Task: estimate the HSE result for AlCuPt2 (P4/mmm) (remark: doubtful: it includes the strain energy of another functional's geometry).
Answer: heat of formation -0.8 eV atom⁻¹

Task: estimate the HSE result for Sr2CdRhO6 (P21/c).
Answer: computed minimum vertical gap between the valence and conduction bands 1.60 eV

Task: estimate the r²SCAN result for DyZn2 (Imma) (remark: 4f levels left out).
Answer: computed bandgap 0.0 eV

Task: estimate the r2SCAN+rVV10 result for CCl4CuGaO (P-1).
Answer: EFG Vzz (Cu) -4.92 ×10²¹ V/m², ηQ(Cu) 0.18, Cu quadrupolar coupling constant CQ (absolute value) 26.2 MHz, highest ν_NQR(Cu) 13.2 MHz, EFG Vzz (Ga) -4.28 ×10²¹ V/m² and ηQ(Ga) 0.23

Q: What does r²SCAN give for CuLiO2Se2U2 (P-4m2)?
A: The energy above the ground-state hull is 123 meV/atom, the cohesive energy of the solid is 5.47 eV atom⁻¹, the ρ is 8.83 g/cm³ and the E_form (SOC) is -2.050 eV atom⁻¹.

Task: estimate the r²SCAN result for O4PdRu (Cmmm).
Answer: absorptive part ε2 of the interband dielectric function averaged from 800 to 2500 nm 11

Task: estimate the r²SCAN result for orthorhombic GeSr2 (Pnma) (remark: without LO-TO splitting).
Answer: top zone-centre optical mode 154 cm⁻¹

Task: estimate the r²SCAN result for Co6Sc3TiZr2 (Cmmm) (+2.4% biaxial strain in the (001) plane) (remark: doubtful).
Answer: lowest zone-centre optic mode frequency (negative when imaginary) 107.8 cm⁻¹

Q: What does r2SCAN+U give for the (01-15) surface of Ba2La2CoTe2O12 (R-3) (ending in LaO2 over Ba)?
A: The Δz of surface O (positive away from the slab center) is 0.02 Å and the Δz of surface La (positive away from the slab center) is -0.20 Å.

Task: estimate the r2SCAN+rVV10 result for Cmce Ga(001) on P63/mcm Ti5Si3(0001).
Answer: work of interfacial separation 3.43 J m⁻², shortest distance across the interface 2.46 Å and V_CPD 1.32 eV

Task: estimate the HISS result for Sr2CoAuP2 (P-6m2) (remark: doubtful: the run may have ended in a false, metastable or unconverged electronic or spin state).
Answer: lowest zone-centre optic mode frequency (negative when imaginary) -462.2 cm⁻¹

Task: estimate the r²SCAN result for Sc2MoMn (P4mm).
Answer: real permittivity ε′ at 633 nm -0.70 and imaginary dielectric function ε2(633 nm) 19

Q: What does r2SCAN+rVV10 give for BiPaCl2F6 (Pmmn)?
A: The energy above the ground-state hull is 61 meV/atom, the cohesive energy of the solid is 4.79 eV atom⁻¹, the ρ is 5.50 g/cm³ and the E_form (SOC) is -3.019 eV atom⁻¹.

Task: estimate the r2SCAN+rVV10 result for a NdS(100) [Fm-3m]/IrP3(100) [Im-3] junction (remark: this method failed a lab check: work of separation).
Answer: work of interfacial separation 2.07 J m⁻²

Task: estimate the r2SCAN+U result for MoPO4 (Imma).
Answer: ρ 3.87 g/cm³ and signed distance to the hull of all other phases (positive above) 24 meV/atom

Task: estimate the r²SCAN result for Ni5Pt (P4/mmm).
Answer: computed bandgap 0.0 eV